With r2SCAN, we obtain for HfH2S (R3m) a vibrational entropy (50 K) of 4.0 J/(mol K), a vibrational entropy (100 K) of 15.6 J/(mol K), a vibrational entropy (200 K) of 39.2 J/(mol K), a vibrational entropy (298 K) of 58.0 J/(mol K), a vibrational entropy (600 K) of 104.0 J/(mol K) and a vibrational entropy (1000 K) of 146.8 J/(mol K). Calculations on Zn4Ni2Sc3 (C2/m) with r2SCAN yield an energy above hull of 53 meV/atom, a cohesive energy of 3.43 eV/atom, a states at Fermi level of 0.57 per eV per atom, an unenhanced Sommerfeld coefficient of 12.06 mJ/(mol K²) and a density of 5.96 g/cm³. Calculations on Ni7Ir (Fm-3m) (under uniaxial strain of -1.5% in the [001] direction) with PBEsol+DMFT yield an electronic heat capacity coefficient γ of 80.24 mJ/(mol K²). With r2SCAN, we obtain for LaMgCu2Zn2 (P-3m1) an energy above hull of 39 meV/atom, a cohesive energy of 2.96 eV/atom, a states at Fermi level of 0.65 per eV per atom, an unenhanced Sommerfeld coefficient of 9.18 mJ/(mol K²) and a density of 6.25 g/cm³. With r2SCAN, we obtain for Ga2Fe2CaC (P4/mmm) an energy above hull of 168 meV/atom, a cohesive energy of 4.26 eV/atom, a states at Fermi level of 0.28 per eV per atom, an unenhanced Sommerfeld coefficient of 4.02 mJ/(mol K²) and a density of 5.85 g/cm³. With PBEsol+DMFT, we obtain for Zr3VC2P2 (P-3m1) an electronic heat capacity coefficient γ of 8.320 mJ/(mol K²). Calculations on mu-Co7Nb6 with r2SCAN yield an energy above hull of 37 meV/atom, a cohesive energy of 5.59 eV/atom, a states at Fermi level of 0.88 per eV per atom, an unenhanced Sommerfeld coefficient of 27.0 mJ/(mol K²) and a density of 8.94 g/cm³. With r2SCAN, we obtain for Ag5Au2Ga2 (C2/m) an energy above hull of 76 meV/atom, a cohesive energy of 3.01 eV/atom, a states at Fermi level of 0.29 per eV per atom, an unenhanced Sommerfeld coefficient of 6.03 mJ/(mol K²), a density of 11.11 g/cm³ and a formation energy with spin-orbit coupling of -0.028 eV/atom. Calculations on NiCo10Mn (Pmm2) with PBEsol+DMFT yield an electronic heat capacity coefficient γ of 149.5 mJ/(mol K²). Calculations on a-Si–Al–O (25.2 at.% Si, 9.8 at.% Al and 65 at.% O) with r²SCAN+rVV10 (remark: a learned potential made the glass) yield a vibrational entropy at 300 K of 1.71 k_B per atom and a zero-point energy of 101 meV/atom. With r2SCAN, we obtain for CuPd4Sb2 (P4/mmm) an energy above hull of 59 meV/atom, a cohesive energy of 3.95 eV/atom, a states at Fermi level of 0.45 per eV per atom, an unenhanced Sommerfeld coefficient of 7.49 mJ/(mol K²), a density of 10.01 g/cm³ and a formation energy with spin-orbit coupling of -0.315 eV/atom. With PBEsol+DMFT, we obtain for VMoS2Se2 (P-6m2) an electronic heat capacity coefficient γ of 14.478 mJ/(mol K²). With r2SCAN, we obtain for Sn4Pt3NiLa2 (P-4m2) an energy above hull of 19 meV/atom, a cohesive energy of 5.14 eV/atom, a states at Fermi level of 0.57 per eV per atom, an unenhanced Sommerfeld coefficient of 13.5 mJ/(mol K²), a density of 10.41 g/cm³ and a formation energy with spin-orbit coupling of -0.861 eV/atom. With PBEsol+DMFT, we obtain for CuPdSbSeS (Cmc21) an electronic heat capacity coefficient γ of 6.940 mJ/(mol K²). Calculations on sodium ozonide (NaO3) (Imm2) with r2SCAN yield an isochoric heat capacity (50 K) of 20.4 J/(mol K), an isochoric heat capacity (100 K) of 47.6 J/(mol K), an isochoric heat capacity (200 K) of 68.0 J/(mol K), an isochoric heat capacity (298 K) of 77.6 J/(mol K), an isochoric heat capacity (600 K) of 90.8 J/(mol K) and an isochoric heat capacity (1000 K) of 96.0 J/(mol K). With r2SCAN, we obtain for GaNiCoFe (F-43m) an energy above hull of 54 meV/atom, a cohesive energy of 4.48 eV/atom, a states at Fermi level of 0.45 per eV per atom, an unenhanced Sommerfeld coefficient of 4.24 mJ/(mol K²) and a density of 8.60 g/cm³. With PBEsol+DMFT, we obtain for AuCo7 (Fm-3m) (lattice fixed to that of Co7Cu) an electronic heat capacity coefficient γ of 128.72 mJ/(mol K²). Calculations on SnPtO4 (I41md) with r²SCAN, harmonic, at constant volume yield a harmonic heat capacity at 298 K by r2SCAN of 108.0 J/(mol K). With r²SCAN, harmonic, at constant volume, we obtain for Ti3Zn2O (P4132) a harmonic heat capacity at 298 K by r2SCAN of 131.4 J/(mol K). Calculations on AgPd6Sc (P4/mmm) with r2SCAN yield an energy above hull of 24 meV/atom, a cohesive energy of 4.39 eV/atom, a states at Fermi level of 0.82 per eV per atom, an unenhanced Sommerfeld coefficient of 15.36 mJ/(mol K²) and a density of 10.53 g/cm³. Calculations on Sn2CuCo (P-6m2) with PBEsol+DMFT yield an electronic heat capacity coefficient γ of 8.952 mJ/(mol K²). With r2SCAN, we obtain for AgPdTiHf (P4mm) an energy above hull of 29 meV/atom, a cohesive energy of 4.86 eV/atom, a states at Fermi level of 0.50 per eV per atom, an unenhanced Sommerfeld coefficient of 4.76 mJ/(mol K²), a density of 10.47 g/cm³ and a formation energy with spin-orbit coupling of -0.356 eV/atom. Calculations on SrGaF6 (R-3m) with r2SCAN yield an energy above hull of 108 meV/atom, a cohesive energy of 4.21 eV/atom, a states at Fermi level of 0.56 per eV per atom, an unenhanced Sommerfeld coefficient of 10.48 mJ/(mol K²) and a density of 4.46 g/cm³. Calculations on MnZnCu2Te4 (I-42m) with r²SCAN+rVV10 yield an isochoric heat capacity (50 K) of 87.2 J/(mol K), an isochoric heat capacity (100 K) of 148.8 J/(mol K), an isochoric heat capacity (200 K) of 184.0 J/(mol K), an isochoric heat capacity (298 K) of 192.0 J/(mol K), an isochoric heat capacity (600 K) of 197.6 J/(mol K) and an isochoric heat capacity (1000 K) of 199.2 J/(mol K). With r2SCAN, we obtain for ErNiBC (P4/nmm) an energy above hull of 0.0 meV/atom, a states at Fermi level of 0.16 per eV per atom, an unenhanced Sommerfeld coefficient of 1.52 mJ/(mol K²) and a density of 8.82 g/cm³. With r2SCAN, we obtain for Mn2NbB4 (Immm) an energy above hull of 0.0 meV/atom, a cohesive energy of 5.98 eV/atom, a states at Fermi level of 0.25 per eV per atom, an unenhanced Sommerfeld coefficient of 4.20 mJ/(mol K²) and a density of 6.58 g/cm³. Calculations on Pd2LaCa (P4/mmm) with r2SCAN yield an energy above hull of 47 meV/atom, a cohesive energy of 4.29 eV/atom, a states at Fermi level of 0.43 per eV per atom, an unenhanced Sommerfeld coefficient of 4.08 mJ/(mol K²) and a density of 6.99 g/cm³. Calculations on AlCuNiZr (F-43m) with r2SCAN yield a lowest optical phonon at the zone centre (negative if imaginary) of 120.3 cm⁻¹, a mean linear thermal expansion coefficient at 300 K of 11.13 10⁻⁶/K, a mean Grüneisen parameter at 300 K of 1.890, a heat capacity at constant pressure at 300 K of 95.92 J/(mol K) and an entropy at 298.15 K of 130.40 J/(mol K). With PBEsol+DMFT, we obtain for Al2NiMg (Cmcm) an electronic heat capacity coefficient γ of 3.436 mJ/(mol K²). Calculations on Co2MgCa2 (Immm) with PBEsol+DMFT yield an electronic heat capacity coefficient γ of 41.890 mJ/(mol K²). Calculations on the (10-10) facet of CoRu3 (P63/mmc) (9.1 Å thick layer) with PBEsol+DMFT yield an electronic heat capacity coefficient γ of 26.616 mJ/(mol K²). With r2SCAN, we obtain for LaScS2 (R3m) an energy above hull of 88 meV/atom, a cohesive energy of 5.66 eV/atom, a states at Fermi level of 0.28 per eV per atom, an unenhanced Sommerfeld coefficient of 2.64 mJ/(mol K²) and a density of 4.75 g/cm³.